Calculated properties

At the r2SCAN level, BaNi9As5 [P63/mmc] shows a Ba 5d PDOS at EF (states/eV/Ba atom) of 0.58, a Ni 3d PDOS at EF (states/eV/Ni atom) of 0.68, an As 4s PDOS at EF (states/eV/As atom) of 0.021 and an As 4p PDOS at EF (states/eV/As atom) of 0.39. According to SCAN+rVV10, a neutral V_Sb center (site 3 of 3) in ordered In0.25Al0.75P0.25Sb0.75 [Pmm2] (32-atom cell, from the pure elements) (remark: doubtful: it includes the strain energy of another functional's geometry) has a formation enthalpy of 3.71 eV.